First-principles data

* C18H18Cl2N2O2 (P-1): r2SCAN+rVV10 hull distance 232 meV atom⁻¹, crystal binding energy relative to isolated atoms 4.90 eV per atom, volumetric mass density 1.51 g/cm³
* CdGa4As4Se (R3m), Cd migration by the interstitial mechanism, charge: 2, path: the easiest: HSE06 on a learned potential's paths diffusion energy barrier 0.41 eV
* Y3Ni2Ga7 (Cmmm): r2SCAN calculated band gap 0.00 eV
* YVOSe2 (C2/m), neutral Vac_Se defect (3-fold site), supercell of 30 atoms: r2SCAN electronic DOS in a window of about ±0.4 eV centered on the Fermi energy 0.352 states/eV per atom, DOS spin polarization near E_F 97.87 %, M_tot per cell 14 μB, max. atomic spin moment m_s 2.093 μB
* Hf2S3Te, As_Te defect in a sheet, substituted fraction x = 1/6: PET-OMat-S (machine-learned potential) energy of substitution 0.97 eV
* TaVB4 (P6/mmm): PBEsol phonon resistivity ρ_ph perpendicular to c at T = 300 K 9.452 μΩ cm, phonon-limited electrical resistivity ρ_c at 300 K 11.83 μΩ cm, λ 0.471, average distance an electron travels between collisions at 300 K 7.735 nm
* La3Pd2B2N3 (I4/mmm): r2SCAN real permittivity ε′ at 633 nm 1.6, ε″(633 nm) 4.3
* Na3Li3Cr2F12 garnet, T = 300 K: r2SCAN+U wavenumber below which modes carry 50% of the heat in a polycrystal with 100 nm grains 56 cm⁻¹, wavenumber below which modes carry 90% of the heat in a polycrystal with 100 nm grains 447 cm⁻¹
* KSnSb (P63mc): r2SCAN bulk modulus B 23 GPa
* MgSc2HfO6 (R3): r2SCAN Froehlich coupling parameter of the electron polaron 5.06, polaron binding energy E_pol (electron) 457 meV, average LO phonon energy 84 meV
* Ca2Sc2Si2O (I4/mmm): PBEsol bulk modulus B 75 GPa
* sinoite (Si2ON2), temperature: 300, grain: 20: Boltzmann equation in PET-MAD, on a structure that the potential relaxed and DFT didn't mean phonon thermal conductivity κ_ph at 300 K and 20 nm grain size from the Boltzmann transport equation with a machine-learned interatomic potential 15.02 W m-1 K-1